Laboratory data

As measured, Y0.35Co0.65 (zero field, at 0 K; nominal YCo2 with 35% Y) is found to have a Sommerfeld coefficient of 11.02 mJ/(mol K²).

CeAl3 was studied experimentally, and its Sommerfeld coefficient equals 1620 mJ/(mol K²).

As measured, Gd (α) is found to have a Sommerfeld coefficient of 4.48 mJ/(mol K²).

PbMo6S8 (Chevrel) was studied experimentally, and its Sommerfeld coefficient equals 125 mJ/(mol K²).

UPd2Al3 (just above superconducting transition) was studied experimentally, and its Sommerfeld coefficient equals 150 mJ/(mol K²).

YbBiPt (heavy-fermion low-temperature C/T) was studied experimentally, and its Sommerfeld coefficient equals 8001 mJ/(mol K²).

As measured, Ti0.92Mo0.05Al0.03 (α' martensite, as-quenched) is found to have a Sommerfeld coefficient of 4.81 mJ/(mol K²).

As measured, Pd is found to have a Sommerfeld coefficient of 9.45 mJ/(mol K²).

Ta (bcc) was studied experimentally, and its Sommerfeld coefficient equals 6.4 mJ/(mol K²).

As measured, YBa2Cu3O7 (normal state, above Tc; optimal oxygen content, O7-δ) is found to have a Sommerfeld coefficient of 17.9 mJ/(mol K²).

As measured, UAlCo (P-62m, Fe2P type) is found to have a Sommerfeld coefficient of 68.1 mJ/(mol K²).

As measured, Yb0.9Sc0.1CuAl (P-62m, Fe2P type, approximate) is found to have a Sommerfeld coefficient of 333 mJ/(mol K²).

As measured, Nb0.3Ta0.7 is found to have a Sommerfeld coefficient of 5.83 mJ/(mol K²).

As measured, TaNi2Al (Fm-3m, Heusler) is found to have a Sommerfeld coefficient of 10.008 mJ/(mol K²).

EuOs4Sb12 (filled skutterudite) was studied experimentally, and its Sommerfeld coefficient equals 135 mJ/(mol K²).

Nb (bcc) was studied experimentally, and its Sommerfeld coefficient equals 7.8 mJ/(mol K²).